Formula  Space group  System  Theory  Remark  Result  observed
CdSe₀.₂₅S₀.₇₅/InP₀.₉₃₇₅As₀.₀₆₂₅ heterojunction, pseudomorphic on InP(110)  -  -  HSE06 + SOC  this method failed a lab check: barrier for electrons  conduction band offset (InP0.9375As0.0625 relative to CdSe0.25S0.75) 0.207 eV  -
Zr₆Ga₂B  P6̄2m, no. 189  -  r²SCAN  -  hyperbolic bandwidth 0.00 eV; mean ε2 over 800–2500 nm (interband only, no Drude term) 26  -
alpha-lithium gallate  -  -  r²SCAN  -  static dielectric constant ε0 15.3  LiGaO2 (Pna21): static permittivity = 8.5 (for longitudinal-wave transducer element)
USnBr₆  P1̄, no. 2  -  r²SCAN+rVV10  -  m*_DOS (electrons) 15 m_0; effective density of states in the conduction band at 300 K 1.5e+21 cm⁻³; gap to the next-higher conduction band in the same spin channel 0.00 eV; m*_DOS,h 12 m_0; valence band effective density of states Nv at 300 K 1e+21 cm⁻³; splitting between the top valence band and the next same-spin band 0.02 eV  -
Ba₇Ge(BO₃)₆  R3̄, no. 148  -  r²SCAN  -  shear elastic modulus 30.3 GPa; Young's modulus (Y) 80.0 GPa; Poisson's ratio (μ) 0.32; crystallographic density Dx 4.96 g/cm^3; K 71.2 GPa; universal anisotropy index A^U 0.14  -
ZrNiIr₂  P4/mmm, no. 123  -  r²SCAN  -  unscreened Drude plasma frequency ħω_p 5.35 eV; minimum unscreened ħω_p over polarizations 4.64 eV; ħω of the lowest plasmon 14.03 eV; fraction of incident sunlight absorbed by an opaque specimen 40 %; light transmittance τv of a 10 nm layer 15 %; hyperbolic bandwidth 0.00 eV  -
VCrIr₃Mn₃  P6̄m2, no. 187  -  PBEsol+DMFT  -  largest persistent d-electron local moment in the paramagnet 1.023 Bohr magnetons; maximum instantaneous local moment of a d shell 2.338 Bohr magnetons; quasiparticle mass renormalisation 1.770  -
CaWON₂ (110)  Pmc2₁, no. 26  O termination above N, from the bulk band edges  HSE  -  E_vac − E_CBM 3.99 eV  -